Calculated properties

K2CoO3 (Cmcm) | r2SCAN | unit cell volume (Z = 4) 429.6 Å³
trigonal Sr2MgS3 (P-3m1) | PET-OMAD-S (machine-learned potential) | unit cell volume (Z = 1) 139.5 Å³ | volume per atom 23.25 Å³
trigonal Ti3TaTl2C2 (P3m1) | r2SCAN | unit cell volume (8 atoms) 122.9 Å³ | volume per atom 15.36 Å³
tetragonal In3AlP4 (I-42m) | RPBE | unit cell volume 822.1 Å³ | number of formula units Z 4
tetragonal TaMnGa (I4mm) | r2SCAN (remark: doubtful) | unit cell volume (Z = 2) 89.96 Å³
TiCo6Si5 (Cmmm) | PET-OMat-S (machine-learned potential) | unit cell volume (Z = 2) 267.6 Å³
pyrite-type GeN2 | PBEsol | unit cell volume 102.8 Å³ | number of atoms in the cell 12
Cs3SF (Pm-3m) | PBEsol | unit cell volume 173.6 Å³ | number of atoms in the cell 5
orthorhombic Ti2ZnAl3 (Cmmm) | PET-OMat-S (machine-learned potential) | unit cell volume (12 atoms) 188.1 Å³
alpha-CsCl (Pm-3m) | r2SCAN0 | unit cell volume 70.32 Å³ | number of formula units Z 1
rhombohedral Mg4TeSe3 (R3m) | r2SCAN+rVV10 | unit cell volume (hexagonal axes) 664.8 Å³ | number of formula units Z 3 | volume per atom 27.70 Å³
HgPb3Se3Te (R3m) | r2SCAN+SOC | unit cell volume (hexagonal axes, 24 atoms) 777.7 Å³